Calculated properties

compound & symmetry & theory & complexity factor of the holes in HSE06 & hole mass in HSE06, in the lightest direction [mₑ] & hole mass in HSE06, in the heaviest direction [mₑ] & least vertical distance from the holes' band to the next, near its edge, in HSE06 [eV] & assured complexity factor of the holes in HSE06 & assured density-of-states mass of the holes in HSE06 [mₑ] \\
\hline
CuLuSrS$_3$ & Cmcm, orthorhombic & DFT-HSE06 & 1.3 & 0.66 & 1.69 & 0.02 & 1.3 & 1.12 \\